hexagonal RbAs4O6Br (P6/mmm, hexagonal)
functional: r2SCAN+rVV10
total magnetic moment per atom: 0.00 μB/atom

rhombohedral Fe2(SO4)3
functional: r2SCAN+U
total magnetic moment per atom: 0.00 μB/atom

La3EuO4Cl4 (P4mm)
functional: r2SCAN+D3
total magnetic moment per atom: 0.50 μB/atom

monoclinic BeGeF4 (P2_1, monoclinic)
functional: HSE06+D3
total magnetic moment per atom: 0.00 μB/atom

tetragonal V3Co2Ni3Pt4 (I-4m2, tetragonal)
functional: DFT (r2SCAN)
total magnetic moment per atom: 0.30 μB/atom

orthorhombic Hg2AsBr (Pmma, orthorhombic)
functional: r2SCAN+rVV10
total magnetic moment per atom: 0.00 μB/atom

TaNbMo2Co12 (P-6m2), +1% biaxial strain in the (0001) plane
functional: LAK
remark: doubtful
total magnetic moment per atom: 0.49 μB/atom

tetragonal ThOTe (P4/nmm, tetragonal)
functional: DFT (r2SCAN)
total magnetic moment per atom: 0.00 μB/atom

trigonal Pd2ZnAl2 (P-3m1, trigonal)
functional: DFT (r2SCAN)
total magnetic moment per atom: 0.00 μB/atom

wurtzite ZnS (P6_3mc, hexagonal)
functional: r2SCAN+rVV10
total magnetic moment per atom: 0.00 μB/atom

orthorhombic CdGa2O4 (Cmcm, orthorhombic)
functional: DFT (r2SCAN)
total magnetic moment per atom: 0.00 μB/atom

KSiBO4 (P-6)
functional: hybrid DFT (HSE06)
total magnetic moment per atom: 0.00 μB/atom

rhombohedral Rb2Pt3O8 (R-3m, rhombohedral)
functional: r2SCAN+rVV10
total magnetic moment per atom: 0.00 μB/atom

cubic Rb2CrF6 (Fm-3m, cubic)
functional: r2SCAN+U
remark: the magnetic order is undecided
total magnetic moment per atom: 0.22 μB/atom

orthorhombic KNiTaS3 (Cmcm, orthorhombic)
functional: DFT-PBE
total magnetic moment per atom: 0.00 μB/atom

YMgMn4 (F-43m)
functional: DFT (r2SCAN)
total magnetic moment per atom: 0.00 μB/atom